Simulation summary

r2SCAN+rVV10 run on platinum ditelluride (0001)/IrGe(101) finished: interfacial work of separation = 1.32 J m⁻², minimum interfacial distance = 2.67 Å, V_CPD = -0.493 eV
r2SCAN+rVV10 run on copper aluminum ditelluride (001)/hexagonal molybdenum ditelluride (0001) finished: interfacial work of separation = 0.170 J m⁻², minimum interfacial distance = 3.79 Å, potential step due to the interface dipole = 0.0734 eV